At the r²SCAN+DMFT at 600 K with a fixed double counting level, ZrFe4Al8 (I4/mmm) (double counting: fixed, bands: r2scan, kelvin: 600) shows a magnetic-ion PDOS normalized to the total DOS at the poorer DMFT gap edge (0 when the gap is absent or determined by a wide band) of 0.00 % and an electronic heat capacity coefficient by DMFT of 133 mJ/(mol K²). At the r²SCAN+DMFT at 600 K with a fixed double counting level, ScZr8Co9Ni3Sn9 (P31m, #157) shows a magnetic-ion PDOS normalized to the total DOS at the poorer DMFT gap edge (0 when the gap is absent or determined by a wide band) of 0.00 % and an electronic heat capacity coefficient by DMFT of 132 mJ/(mol K²). According to PBEsol+DMFT at 600 K with a fixed double counting, Sc2Fe3Si (P63/mmc) has a magnetic-ion PDOS normalized to the total DOS at the poorer DMFT gap edge (0 when the gap is absent or determined by a wide band) of 0.00 % and an electronic heat capacity coefficient by DMFT of 117.6 mJ/(mol K²). According to PBEsol+DMFT at 600 K with a fixed double counting, Y3V4Ni2 (Fddd, #70) (double counting: fixed, bands: pbesol, kelvin: 600) has a magnetic-ion PDOS normalized to the total DOS at the poorer DMFT gap edge (0 when the gap is absent or determined by a wide band) of 0.00 % and an electronic heat capacity coefficient by DMFT of 40.5 mJ/(mol K²).